DFT results

We ran HSE06 on Li4Mn8Fe3AlO16 [P-4m2] and found that its volumetric mass density is 3.97 g/cm^3 and its formation energy with respect to competing phases is 18 meV/atom.